{"formula": "Au1 Sc1", "sg": "Pnma, #62", "xc": "r2SCAN", "perceptual lightness L*": 75, "color coordinate a*": 1, "b* coordinate in CIELAB colour space": 9, "chroma in the CIE L*a*b* colour space": 9}
{"formula": "Au4Sn2Bi3", "sg": "C2/m", "xc": "r2SCAN+rVV10", "perceptual lightness L*": 92, "color coordinate a*": 1, "b* coordinate in CIELAB colour space": -1, "chroma in the CIE L*a*b* colour space": 1}
{"formula": "Ba1 Cu2 Ge2", "sg": "P4/nmm, #129", "xc": "r2SCAN", "perceptual lightness L*": 74, "color coordinate a*": 7, "b* coordinate in CIELAB colour space": 17, "chroma in the CIE L*a*b* colour space": 18}
{"formula": "VCuGaAl", "sg": "Pmmm", "xc": "r2SCAN", "perceptual lightness L*": 74, "color coordinate a*": -2, "b* coordinate in CIELAB colour space": 3, "chroma in the CIE L*a*b* colour space": 3}
{"formula": "Fr1 Nb1 Te3", "sg": "P63mc, #186", "xc": "r2SCAN+rVV10", "perceptual lightness L*": 57, "color coordinate a*": 11, "b* coordinate in CIELAB colour space": -3, "chroma in the CIE L*a*b* colour space": 12}